First-principles data

compound  symmetry  functional  result
C6 Ca1  P6/mmm  r²SCAN, harmonic, at constant volume  C_v (r2SCAN, harmonic, T = 298 K) 83.3 J/(mol K)
TaV14Mo  Cmmm  r²SCAN  formation energy relative to the convex hull 51 meV/atom; cohesive energy E_c 4.95 eV per atom; DOS at E_F 1.27 per eV per atom; γ_band 48.0 mJ/(mol K²); density ρ 7.40 g/cm^3; SOC-corrected formation energy -0.010 eV per atom